Simulation summary

| Formula | Symmetry | Method | Result |
|---|---|---|---|
| Th$_{4}$Sb$_{2}$AsP | P2/m, monoclinic | r2SCAN+rVV10 | energy above hull 0.0 meV/atom; cohesive energy 6.09 eV/atom; states at Fermi level 0.41 per eV per atom; unenhanced Sommerfeld coefficient 7.68 mJ/(mol K²); density 9.18 g/cm³; formation energy with spin-orbit coupling -1.387 eV/atom |
| WZn$_{6}$ | Fm-3m, cubic | DFT (r2SCAN) | energy above hull 29 meV/atom; cohesive energy 2.37 eV/atom; states at Fermi level 0.37 per eV per atom; unenhanced Sommerfeld coefficient 6.09 mJ/(mol K²); density 8.67 g/cm³; formation energy with spin-orbit coupling 0.037 eV/atom |
| TiNbGe | I4/mmm, tetragonal | DFT (r2SCAN) | energy above hull 46 meV/atom; cohesive energy 5.58 eV/atom; states at Fermi level 0.53 per eV per atom; unenhanced Sommerfeld coefficient 3.78 mJ/(mol K²); density 6.97 g/cm³ |
| La$_{2}$Zn$_{2}$Al | Cmmm, orthorhombic | DFT (r2SCAN) | energy above hull 47 meV/atom; cohesive energy 3.26 eV/atom; states at Fermi level 0.94 per eV per atom; unenhanced Sommerfeld coefficient 11.05 mJ/(mol K²); density 5.92 g/cm³ |
| Li2Mg2NiRhIn2 | P-4m2 | DFT (r2SCAN) | energy above hull 5 meV/atom; cohesive energy 3.06 eV/atom; states at Fermi level 0.40 per eV per atom; unenhanced Sommerfeld coefficient 7.52 mJ/(mol K²); density 5.91 g/cm³ |
| Zr$_{3}$CoZn | C2/m, monoclinic | DFT (r2SCAN) | energy above hull 114 meV/atom; cohesive energy 4.80 eV/atom; states at Fermi level 1.05 per eV per atom; unenhanced Sommerfeld coefficient 12.45 mJ/(mol K²); density 6.92 g/cm³ |
| In$_{3}$Ga$_{8}$ | Immm, orthorhombic | DFT (r2SCAN) | energy above hull 71 meV/atom; cohesive energy 2.65 eV/atom; states at Fermi level 0.35 per eV per atom; unenhanced Sommerfeld coefficient 9.2 mJ/(mol K²); density 6.37 g/cm³ |
| SrBi | P63/mmc | r2SCAN+rVV10 | energy above hull 6 meV/atom; cohesive energy 3.26 eV/atom; states at Fermi level 0.28 per eV per atom; unenhanced Sommerfeld coefficient 1.32 mJ/(mol K²); density 6.30 g/cm³; formation energy with spin-orbit coupling -1.011 eV/atom |
| Sc$_{4}$CuAu$_{2}$Zn | R-3m, rhombohedral | DFT (r2SCAN) | energy above hull 10 meV/atom; cohesive energy 4.14 eV/atom; states at Fermi level 0.60 per eV per atom; unenhanced Sommerfeld coefficient 11.36 mJ/(mol K²); density 7.85 g/cm³; formation energy with spin-orbit coupling -0.629 eV/atom |
| UNiRuPt | Pmmm, orthorhombic | DFT (r2SCAN) | energy above hull 31 meV/atom; cohesive energy 6.04 eV/atom; states at Fermi level 0.85 per eV per atom; unenhanced Sommerfeld coefficient 8.04 mJ/(mol K²); density 15.83 g/cm³; formation energy with spin-orbit coupling -0.580 eV/atom |
| Zr$_{8}$C$_{3}$ON$_{4}$ | R-3m, rhombohedral | DFT (r2SCAN) | energy above hull 20 meV/atom; cohesive energy 7.39 eV/atom; states at Fermi level 0.27 per eV per atom; unenhanced Sommerfeld coefficient 10.1 mJ/(mol K²); density 6.98 g/cm³ |
| Mn$_{2}$PdN | Pmmn, orthorhombic | DFT (r2SCAN) | energy above hull 71 meV/atom; cohesive energy 4.33 eV/atom; states at Fermi level 0.28 per eV per atom; unenhanced Sommerfeld coefficient 2.64 mJ/(mol K²); density 7.82 g/cm³ |
| SrRh$_{2}$Cu | R3m, rhombohedral | DFT (r2SCAN) | energy above hull 57 meV/atom; cohesive energy 4.30 eV/atom; states at Fermi level 0.74 per eV per atom; unenhanced Sommerfeld coefficient 7.00 mJ/(mol K²); density 7.03 g/cm³ |
| CaPdPtSi2 | I-4m2 | DFT (r2SCAN) | energy above hull 19 meV/atom; cohesive energy 5.15 eV/atom; states at Fermi level 0.49 per eV per atom; unenhanced Sommerfeld coefficient 5.80 mJ/(mol K²); density 7.61 g/cm³; formation energy with spin-orbit coupling -0.897 eV/atom |
| AgAuSn$_{2}$Se$_{4}$ | Fmm2, orthorhombic | r2SCAN+rVV10 | energy above hull 172 meV/atom; cohesive energy 3.27 eV/atom; states at Fermi level 0.15 per eV per atom; unenhanced Sommerfeld coefficient 2.88 mJ/(mol K²); density 6.60 g/cm³; formation energy with spin-orbit coupling -0.170 eV/atom |
| NaCoNbS3 | P21/m | DFT (r2SCAN) | energy above hull 31 meV/atom; cohesive energy 4.61 eV/atom; states at Fermi level 0.14 per eV per atom; unenhanced Sommerfeld coefficient 1.92 mJ/(mol K²); density 4.06 g/cm³ |